Computed values

- Sr3Ga4O9 (P-1), at 300 K: r2SCAN frequency below which heat is carried in 100 nm grains (50%) 50 cm-1, frequency below which heat is carried in 100 nm grains (90%) 186 cm-1
- orthorhombic perovskite sodium magnesium hydride, at 300 K: r2SCAN frequency below which heat is carried in 100 nm grains (50%) 94 cm-1, frequency below which heat is carried in 100 nm grains (90%) 421 cm-1
- tetragonal Nd2MoO6 (I4_1/acd), at 300 K: r2SCAN frequency below which heat is carried in 100 nm grains (50%) 94 cm-1, frequency below which heat is carried in 100 nm grains (90%) 449 cm-1
- monoclinic Mg3Ta2O8 (C2/c), at 300 K: r2SCAN frequency below which heat is carried in 100 nm grains (50%) 63 cm-1, frequency below which heat is carried in 100 nm grains (90%) 278 cm-1
- BiCdS2Br (C2/m), at 300 K: r2SCAN frequency below which heat is carried in 100 nm grains (50%) 39 cm-1, frequency below which heat is carried in 100 nm grains (90%) 149 cm-1
- orthorhombic CaAl2SiN4 (Pmn2_1), at 300 K: r2SCAN frequency below which heat is carried in 100 nm grains (50%) 149 cm-1, frequency below which heat is carried in 100 nm grains (90%) 382 cm-1
- monoclinic LaYO2(O2) (Cm), at 600 K: r2SCAN frequency below which heat is carried in 100 nm grains (50%) 90 cm-1, frequency below which heat is carried in 100 nm grains (90%) 203 cm-1
- fangite (Tl3AsS4), at 300 K: r2SCAN+rVV10 frequency below which heat is carried in 100 nm grains (50%) 18 cm-1, frequency below which heat is carried in 100 nm grains (90%) 86 cm-1
- Ag3NbTe2Se2 (Cmm2), at 600 K: r2SCAN+rVV10 frequency below which heat is carried in 100 nm grains (50%) 22 cm-1, frequency below which heat is carried in 100 nm grains (90%) 50 cm-1
- orthorhombic CuPtRhS4 (Imma), at 600 K: r2SCAN frequency below which heat is carried in 100 nm grains (50%) 69 cm-1, frequency below which heat is carried in 100 nm grains (90%) 145 cm-1
- diopside (CaMgSi2O6) (C2/c), at 600 K: r2SCAN frequency below which heat is carried in 100 nm grains (50%) 132 cm-1, frequency below which heat is carried in 100 nm grains (90%) 499 cm-1
- tetragonal CuInGeSe4 (I-4), at 300 K: r2SCAN+rVV10 frequency below which heat is carried in 100 nm grains (50%) 40 cm-1, frequency below which heat is carried in 100 nm grains (90%) 70 cm-1
- tetragonal BaY2MnS5 (I4/mcm), at 300 K: r2SCAN frequency below which heat is carried in 100 nm grains (50%) 49 cm-1, frequency below which heat is carried in 100 nm grains (90%) 176 cm-1
- tetragonal Ge3O4 (P4_2/mbc), at 600 K: r2SCAN frequency below which heat is carried in 100 nm grains (50%) 59 cm-1, frequency below which heat is carried in 100 nm grains (90%) 297 cm-1
- maleevite (BaSi2B2O8), at 300 K: r2SCAN frequency below which heat is carried in 100 nm grains (50%) 77 cm-1, frequency below which heat is carried in 100 nm grains (90%) 428 cm-1
- monoclinic K2MgZr2Se6 (C2/m), at 300 K: r2SCAN+rVV10 frequency below which heat is carried in 100 nm grains (50%) 50 cm-1, frequency below which heat is carried in 100 nm grains (90%) 138 cm-1